Computed values

At the r2SCAN level, AgInGeS4 (I-4, no. 82) shows a unit-cell volume of 329.0 Å³ and a number of atoms in the cell of 14.